Simulation summary

According to DFT (r2SCAN), rocksalt silver monochloride has a volume of the unit cell of 170.2 Å³ and a number of formula units Z of 4.

According to SevenNet-l3i5 (machine-learned potential), monoclinic NaVO2 in C2/m, no. 12 has a volume of the unit cell of 88.54 Å³, a number of formula units Z of 2 and a volume per atom of 11.07 Å³.

According to DFT (PBEsol), hexagonal tripotassium phosphide in P63/mmc, no. 194 has a volume of the unit cell (Z = 2) of 274.1 Å³.

According to DFT (PBEsol), Pb4SnSe5 in R-3m has a volume of the unit cell (hexagonal axes) of 839.9 Å³ and a number of formula units Z of 3.

According to r2SCANh, trigonal Rb4BiO3I in P3m1, no. 156 has a volume of the unit cell (9 atoms) of 280.9 Å³.

According to DFT (r2SCAN), orthorhombic ScCoGa3 in Pnma, no. 62 has a volume of the unit cell (20 atoms) of 317.2 Å³.

At the r2SCAN+D3(BJ)-ATM level, CuAlTe2 in Amm2 shows a volume of the unit cell (8 atoms) of 201.5 Å³ and a volume per atom of 25.19 Å³.

At the hybrid DFT (HSE06) level, monoclinic calcium dioxide in C2/c, no. 15 shows a volume of the unit cell of 152.8 Å³ and a number of formula units Z of 4.

According to DFT (PBE), KScSTe in R3m has a volume of the unit cell (hexagonal axes) of 332.1 Å³ and a number of formula units Z of 3.

At the r2SCAN+D4 level, monoclinic (SeS7)2(I2) in C2/m, no. 12 shows a volume of the unit cell of 1174 Å³, a number of atoms in the cell of 36 and a volume per atom of 32.62 Å³.

At the vdW-DF2 level, tetragonal Ti4PdCu in I422, no. 97 shows a volume of the unit cell of 205.4 Å³ and a number of formula units Z of 2.

At the PET-MAD-S 1.6 (machine-learned potential) level, tetragonal VTaAl6 in P4/mmm, no. 123 shows a volume of the unit cell of 120.2 Å³ and a number of atoms in the cell of 8.

At the DFT (r2SCAN) level, cubic Y3InN in Pm-3m, no. 221 (remark: doubtful: two programs disagree under PBEsol) shows a volume of the unit cell (Z = 1) of 111.3 Å³ and a volume per atom of 22.25 Å³.

At the EAM (force field) level, monoclinic PtNiCu6 in C2/m, no. 12 shows a volume of the unit cell (16 atoms) of 185.9 Å³.

According to DFT (r2SCAN), Tb4FeGa12 in Im-3m has a volume of the unit cell (Z = 2) of 624.9 Å³.

According to DFT (PBE), ScGaF6 in R-3 has a volume of the unit cell (hexagonal axes) of 351.5 Å³ and a number of atoms in the cell of 24.

According to SevenNet-0 (machine-learned potential), CaAg in Pm-3m has a volume of the unit cell (Z = 1) of 51.49 Å³.

At the DFT (r2SCAN) level, tetragonal BaAg2P4 in I4/mmm, no. 139 shows a volume of the unit cell of 312.8 Å³ and a number of formula units Z of 2.

At the r2SCAN+rVV10 level, KNd2CuS4 in Cmcm shows a volume of the unit cell of 777.0 Å³ and a number of formula units Z of 4.

At the DFT (LDA) level, ScGe2InSeS4 in Cm shows a volume of the unit cell (Z = 2) of 374.5 Å³.

At the DFT (r2SCAN) level, monoclinic Sc6Si2Se3S in C2/m, no. 12 shows a volume of the unit cell of 482.2 Å³ and a number of formula units Z of 2.

According to r2SCAN+rVV10, orthorhombic manganese(III) oxide hydroxide in Pmn21, no. 31 has a volume of the unit cell (Z = 2) of 66.40 Å³.

According to TPSS, hexagonal SrPdP in P63/mmc, no. 194 has a volume of the unit cell of 132.9 Å³, a number of formula units Z of 2 and a volume per atom of 22.15 Å³.

According to DFT (r2SCAN), tetragonal AcSi2 in I41/amd, no. 141 has a volume of the unit cell of 287.2 Å³ and a number of formula units Z of 4.